Calculations on SrNi2Zn3 [P6/mmm] with PBEsol+DMFT yield a Sommerfeld coefficient γ of 8.970 mJ/(mol K²).

Calculations on Ta2Mo [Cmcm] with DFT (r2SCAN) yield an E above hull of 5 meV atom⁻¹, a cohesion energy of 7.33 eV per atom, a DOS at EF of 0.76 per eV per atom, a γ_bare of 5.37 mJ/(mol K²), a theoretical density of 14.81 g/cm³ and a formation energy per atom including spin-orbit coupling of -0.158 eV per atom.

Calculations on amorphous Sn59Al22W19 oxide with r²SCAN+rVV10 (remark: a learned potential made the glass) yield a S_vib at room temperature of 2.25 k_B per atom and a vibrational zero-point energy of 74.8 meV atom⁻¹.

Calculations on Ga₂V₆N [I4/mmm, no. 139] with DFT (r2SCAN) yield an E above hull of 12 meV atom⁻¹, a cohesion energy of 4.82 eV per atom, a DOS at EF of 0.59 per eV per atom, a γ_bare of 12.51 mJ/(mol K²) and a theoretical density of 6.66 g/cm³.